DFT results

## vacancy-ordered double perovskite cesium hexachlorostannate in Fm-3m
LDA results
unit cell volume (Z = 4): 1008 Å³

## SnTe2 in I4/mcm
r2SCAN results
unit cell volume (Z = 4): 383.4 Å³

## GaScO3 in R3c
LDA results
unit cell volume (hexagonal axes, 30 atoms): 310.7 Å³

## RuTa7 in Im-3m
r2SCAN results
unit cell volume (Z = 2): 277.6 Å³

## CaCoGa6 in P4/mmm
MACE-MPA-0 (machine-learned potential) results
unit cell volume: 146.9 Å³
number of atoms in the cell: 8

## ClIrTe in P6_3/mmc
r2SCAN+rVV10 results
unit cell volume (12 atoms): 301.3 Å³

## Mg2Pt3Sc3 in P6_3/mcm
r2SCAN results
unit cell volume (Z = 2): 302.6 Å³
volume per atom: 18.91 Å³

## BiGeLa4Pb2Sr in C2/m
r2SCAN results
unit cell volume: 1217 Å³
number of formula units Z: 4
volume per atom: 33.81 Å³